Calculated properties

formula	space group	case	functional	result
CaMg₃(CO₃)₄	R32	at T = 300 K	r2SCAN meta-GGA	volumetric specific heat at constant volume 2.49 MJ/(m³ K)
K₃Lu(PO₄)₂	P2₁/m	at T = 300 K	r2SCAN meta-GGA	volumetric specific heat at constant volume 2.08 MJ/(m³ K)
tavorite-type Fe(SO₄)F	C2/c	at T = 600 K	r2SCAN+U	volumetric specific heat at constant volume 3.04 MJ/(m³ K)
Rb₂MnH₅	P4/mmm	at T = 300 K	r2SCAN meta-GGA	volumetric specific heat at constant volume 1.34 MJ/(m³ K); C_v-weighted anharmonic phonon linewidth as % of frequency 4.5